First-principles data

compound & symmetry & method & remark & result \\
\hline
CaMg2CdTeSe3 & Immm & PBEsol & - & unit cell volume 380.7 Å³; number of formula units Z 2; volume per atom 23.79 Å³ \\
Cd2Hg2ZnS5 & R3m & r²SCAN & - & volume of the conventional unit cell (hexagonal axes, 30 atoms) 733.1 Å³ \\
orthorhombic Pd2SiGe & Pmc21, #26 & r²SCAN & - & unit-cell volume (8 atoms) 123.7 Å³; volume per atom 15.46 Å³ \\
orthorhombic Pd6Cu5Ge & Cmmm, #65 & PBEsol & - & unit cell volume 315.4 Å³; number of atoms in the cell 24 \\
orthorhombic Sc2GeAs & Cmcm, #63 & r²SCAN & - & unit cell volume 318.6 Å³; number of atoms in the cell 16 \\
monoclinic Ir2CuZn & C2/m, #12 & LDA & - & conventional cell volume 103.8 Å³; number of formula units Z 2 \\
hexagonal HgMoN2 & P63mc, #186 & r²SCAN & - & unit cell volume 99.98 Å³; number of formula units Z 2 \\
MgAlSbTe & Pmn21 & r²SCAN+rVV10 & - & volume of the unit cell 498.7 Å³; number of formula units Z 4 \\
monoclinic KMgAuSe2 & P2/c, #13 & HSE06 & - & conventional cell volume 283.9 Å³; number of atoms in the cell 10 \\
orthorhombic RuOCl2 & Immm, #71 & r²SCAN+rVV10 & - & volume of the unit cell 145.3 Å³; number of formula units Z 2; volume per atom 18.16 Å³ \\
rhombohedral Hf2AuP & R-3m, #166 & r²SCAN & - & unit-cell volume (hexagonal axes, 12 atoms) 232.0 Å³ \\
tetragonal In2CdF4 & I4/mmm, #139 & rVV10 & - & cell volume V (Z = 2) 245.2 Å³ \\
triclinic CsI3Br3 & P1, #1 & r²SCAN+rVV10 & - & volume of the conventional unit cell 579.5 Å³; number of formula units Z 2 \\
tetragonal In2AlP3 & I-4m2, #119 & PBE+D3(BJ) & - & unit cell volume (12 atoms) 285.1 Å³ \\
orthorhombic GdPd2Ga2Si & Cmmm, #65 & r²SCAN & - & unit cell volume (12 atoms) 204.2 Å³ \\
orthorhombic Tl2SnTeS5 & Cmc21, #36 & r²SCAN+rVV10 & - & volume of the unit cell (36 atoms) 954.7 Å³ \\
triclinic C10H12O8 & P-1, #2 & PET-OMAD-S+D3(BJ) (machine-learned potential) & - & unit-cell volume 286.3 Å³; number of formula units Z 1 \\
double perovskite La2NiMnO6 & P21/c, #14 & r²SCAN & - & volume of the conventional unit cell (Z = 2) 231.6 Å³; volume per atom 11.58 Å³ \\
rhombohedral Ni7Co & R-3m, #166 & HISS & doubtful: the cell isn't fully relaxed & volume of the unit cell (hexagonal axes, Z = 3) 296.6 Å³ \\
Mo6Hg & P4/nmm & r²SCAN & - & unit cell volume 231.4 Å³; number of formula units Z 2 \\
Fe3MoO6 & P-1 & r²SCAN+U & - & unit-cell volume 212.6 Å³; number of atoms in the cell 20 \\
tetragonal AlSb & P42/mnm, #136 & PBEsol+D3(BJ) & - & conventional cell volume 239.4 Å³; number of formula units Z 4 \\
tetragonal Mn2FeZn & P4/mmm, #123 & MACE-MPA-0 (machine-learned potential) & - & conventional cell volume (4 atoms) 50.58 Å³ \\
BaPt5Ge2 & Pnma & r²SCAN & - & volume of the unit cell 601.3 Å³; number of formula units Z 4 \\